CoMnZn [P3m1, #156] by r2SCAN meta-GGA -> unscreened plasma energy of free electrons 6.01 eV, least unscreened plasma energy over polarisations 5.10 eV, lowest plasmon 14.80 eV, plasmonic quality −ε1/ε2 at 633 nm 0.10, sunlight absorbed by an opaque piece 39 %, daylight through a 10 nm film 28 %
AlGeTa4 [I422, #97] by PET-OMAD-S (machine-learned potential) -> lowest optical phonon at the zone centre (negative if imaginary) 92.03 cm⁻¹
CrRu2 [C2/m, #12], -1.2% biaxial strain parallel to (001) by DFT (PBEsol) -> volume 13 Å³/atom
BFeMn [C2/m, #12] by r2SCAN meta-GGA -> shear modulus 135 GPa, Young's modulus 324 GPa
interface of InxGa1−xAs (x = 0.1875) with In0.4375Al0.5625As0.4375P0.5625 grown on GaAs(001) by HSE06 with spin–orbit coupling -> electron barrier from the first layer into the second 0.375 eV, hole barrier from the first layer into the second 0.594 eV, calculated first layer's gap 1.035 eV, calculated second layer's gap 2.004 eV
NiZn2Ga [P63/mmc] by r2SCAN meta-GGA -> mean interband ε2 from 800 to 2500 nm 11
ClGaS [Pmn2_1, #31] by r²SCAN+rVV10 -> electron mass within layers 0.36 m_e, electron density of states mass 0.44 m_e, effective density of conduction states at 300 K 7.4e+18 per cm³, distance to the next conduction band 0.35 eV, hole mass 1.9 m_e, hole mass within layers 1.3 m_e
Ni5Pd [P-3m1, #164] by PBEsol+DMFT -> largest lasting moment of a d shell in the paramagnet 0.443 μB, largest instantaneous moment of a d shell 1.049 μB, mass enhancement of the quasiparticles 2.534